Calculations on Rb₃CoO₃ in No. 176 with HSE06 yield a calculated least direct gap of 3.21 eV.
Calculations on CdGaAsSe in No. 160 with r²SCAN yield a hole mass (harmonic mean over directions) of 0.105 m_e, a shear modulus (Hill average) of 28.50 GPa, a Young's modulus (Hill average) of 73.89 GPa, an elastic constant C11 of 100.3 GPa and an elastic constant C12 of 37.10 GPa.
With r²SCAN, we obtain for In₅P₄Sb in No. 8 (+2% uniaxial strain parallel to [100]) a longest distance from P to its first shell of neighbours of 2.608 Å and a mean transverse strain of -0.460 %.
Calculations on Zr₆Co₂Sn in No. 71 with r²SCAN yield a calculated band gap with spin-orbit coupling of 0.00 eV.
Calculations on SnVS₂ in No. 166 with r2SCAN + spin-orbit coupling yield an orbital moments (spins along a, V) of -0.031 μB.
With r2SCAN+rVV10 and r2SCAN, we obtain for K₂SrCdSb₂ in No. 26 a strongest Raman line of 78 cm-1, a strongest Raman line percent of area of 14, a strongest Raman line efficiency of 1000 ×10⁻⁹ per cm per sr, a total Raman efficiency of 7300 ×10⁻⁹ per cm per sr and a mean electronic permittivity of 8.62.
With r²SCAN, we obtain for the (001) surface plane of BaSrTa₂O₇ in No. 71 a surface ionization energy of 4.49 eV.
With r²SCAN, we obtain for Sc₂WC₃ in No. 71 a formation energy of -0.55 eV per atom.
With r²SCAN, we obtain for HfZrZn2Ga in Amm2 a reflectance (450 nm) of 49 %, a reflectance (550 nm) of 49 %, a reflectance (633 nm) of 51 % and a reflectance (650 nm) of 51 %.
With r²SCAN, we obtain for WBe₂C₂ in No. 194 a density of 9.29 g/cm³, an energy above competing phases of 28 meV/atom and a cohesive energy of 6.37 eV/atom.
With r²SCAN, we obtain for Am₂GeMoO₈ in No. 82 an effective density of valence states at 300 K of 7.4e+20 per cm³, a distance to the next valence band of its spin of 0.00 eV and a distance to the valence top of the other spin of 1.85 eV.
With HSE06, we obtain for RbKVSe₂S in No. 12 a calculated band gap of 1.95 eV.
With HSE06, we obtain for NaU₂O₂Br₆ in No. 71 a calculated least direct gap of 1.41 eV.
With r2SCAN+rVV10, we obtain for Tl₂Sc₂ZrSe₆ in No. 12 an electrons per atom (filled shells, Tl 6s) of 1.9, a band centre from the valence band top (filled shells, Tl 6s) of -4.89 eV, an electrons per atom (filled shells, Tl 6p) of 0.9, an electrons per atom (filled shells, Sc 3d) of 1.6, an electrons per atom (filled shells, Zr 4d) of 2.6 and an electrons per atom (filled shells, Se 4p) of 4.7.
Calculations on YTiBr₂Cl₄ in No. 1 with BEEF-vdW yield a net magnetic moment of 0.12 μB per atom.
Calculations on PbAtF in No. 129 with HSE06 yield a calculated least direct gap of 2.24 eV, a calculated band gap with spin-orbit coupling of 1.28 eV and a calculated least direct gap with spin-orbit coupling of 1.28 eV.